Calculated properties

orthorhombic Ca2 Pd1 Zn2 (#71) | r2SCAN+rVV10 | shear modulus of elasticity: 23 GPa | E-modulus: 60 GPa
tetragonal Ag1 Ba1 F1 Se1 (#129) | r2SCAN + spin-orbit coupling | 900 K thermoelectric power (TEP) without doping: -482 μV K⁻¹
orthorhombic Cd1 O6 Pt3 (#65) | r2SCAN | r.m.s. amplitude of vibration of cadmium parallel to the a axis at 298 K: 0.085 Å | root mean square displacement (RMSD) of Cd along the crystallographic b axis at 298 K: 0.066 Å | Cd c-axis RMS displacement at 298 K: 0.071 Å | r.m.s. amplitude of vibration of platinum parallel to the a axis at 298 K: 0.048 Å | root mean square displacement (RMSD) of Pt along the crystallographic b axis at 298 K: 0.050 Å | Pt c-axis RMS displacement at 298 K: 0.053 Å
chalcopyrite ZnSiP2 (I-42d) | r2SCAN | ΔEf: -0.4 eV atom⁻¹ [observed: formation enthalpy -123.9 kJ/mol]
hexagonal Al1 Be3 Ta2 (#194) | r2SCAN | bare conduction-electron plasma energy Ep: 3.26 eV | smallest principal Drude plasma energy ħω_p: 2.56 eV | lowest plasmon energy: 20.52 eV | total solar absorptance of an opaque surface: 44 % | VLT (10 nm film): 22 % | width of the hyperbolic frequency range: 0.00 eV
orthorhombic Ba1 Ga4 Pd1 (#51) | r2SCAN | 5p-projected electron count per Ba site in the occupied bands: 5.9 | Ba 5p-band center vs. EF (occupied states): -13.90 eV | 4d-projected electron count per Pd site in the occupied bands: 9.2 | Pd 4d-band center vs. EF (occupied states): -4.14 eV | 4s-projected electron count per Ga site in the occupied bands: 1.2 | Ga 4s-band center vs. EF (occupied states): -6.00 eV
tetragonal Cr1 Mn2 Rh1 (#123) | r2SCAN + spin-orbit coupling | spin part of the magnetisation: 0.97 T
trigonal S1 Se4 Zn5 (#156) | r2SCAN | average Zn Bader charge: 0.86 e | average Se Bader charge: -0.84 e | average S Bader charge: -0.97 e
trigonal Cl6 K1 Rh1 Ru1 (#149) | r2SCAN+rVV10 | conduction-band density-of-states effective mass: 10 m0 | effective density of states for electrons at T = 300 K: 8.5e+20 cm^-3 | energy difference between the first and second conduction bands: 0.02 eV | hole effective mass mp*: 21 m0 | effective hole mass for density of states calculations: 17 m0 | valence-band effective DOS at 300 K: 1.8e+21 cm^-3
AgIn5Se8 (P-42m) | perturbation theory (r2SCAN) | electronic dielectric constant supplied to AMSET: 7.3
V3C2 (Cmcm) | r2SCAN | calculated band gap: 0.0 eV
CdI2-type silicon disulfide, +1% uniaxial strain along [11-20], other dimensions held | r2SCAN+D3(BJ) | lowest zone-center optical phonon frequency (negative if imaginary): 239.3 cm^-1
orthorhombic B2 La3 N4 (#71) | r2SCAN | imaginary part of the interband dielectric function at 0.5 eV: 12 | imaginary part of the interband dielectric function at 0.75 eV: 5.0 | imaginary part of the interband dielectric function at 1 eV: 5.3 | imaginary part of the interband dielectric function at 1.25 eV: 3.0 | imaginary part of the interband dielectric function at 1.5 eV: 2.4 | imaginary part of the interband dielectric function at 2 eV: 3.1
tetragonal Ga1 Ge2 Sr5 (#140) | r2SCAN | 4s-projected electron count per Ga site in the occupied bands: 1.7 | Ga 4s-band center vs. EF (occupied states): -5.48 eV | 4p-projected electron count per Ga site in the occupied bands: 3.3 | Ga 4p-band center vs. EF (occupied states): -0.80 eV | 4s-projected electron count per Ge site in the occupied bands: 1.7 | Ge 4s-band center vs. EF (occupied states): -7.65 eV
monoclinic Ca2SiS4 (calcium thiosilicate) (#11) | HSE06 | calculated band gap: 3.5 eV
tetragonal LaCuOS (lanthanum copper oxysulfide) (#129) | r2SCAN | sulfur electric field gradient (Vzz): -1.29 ×10²¹ V/m² | EFG asymmetry parameter η at the S site: 0.00 | magnitude of the S quadrupole coupling constant: 2.17 MHz | highest pure quadrupole resonance frequency of sulfur: 1.09 MHz
monoclinic Ca1 Ge2 Zn3 (#12), (110) surface plane, 7.8 Å film | HSE06 | N(E) within ~0.2 eV of EF: 0.187 states/eV per atom
tetragonal Cd2 Ru1 Ta3 (#123) | PET-OMat-S (machine-learned potential) | elastic stiffness coefficient c44: 87.68 GPa | Poisson's ratio (Hill): 0.329 | polycrystalline longitudinal sound velocity: 4.018 km/s | shear sound speed (polycrystalline): 2.026 km/s | θD from the mean sound velocity: 257.3 K
trigonal Ge2As2Te5(0001)/cubic SrF2(111) interface | r2SCAN+rVV10 with HSE06 band edges | valence band lineup (film measured from the substrate): 4.64 eV | conduction band lineup (film measured from the substrate): -3.98 eV
orthorhombic Ga3 Sr4 Zn1 (#25) | r2SCAN | incompressibility: 30 GPa
hexagonal PtS2 (platinum disulfide) (#186), +1.6% biaxial strain in the (0001) plane | HSE06+D3(BJ) | calculated Eg (direct): 1.815 eV
tetragonal Cu1 Rh9 Ta2 (#123) | r2SCAN | average Bader volume of Ta: 11.9 Å³ | average Bader volume of Rh: 14.9 Å³ | average Bader volume of Cu: 10.8 Å³
rock salt scandium antimonide (#225) | PBEsol | incompressibility: 73 GPa [observed: bulk modulus 58 GPa]
rhombohedral Cu2 Ga4 Ni1 Sr1 (#166) | r2SCAN | average Sr Bader charge: 1.35 e | average Ni Bader charge: -0.33 e | average Cu Bader charge: -0.33 e | average Ga Bader charge: -0.09 e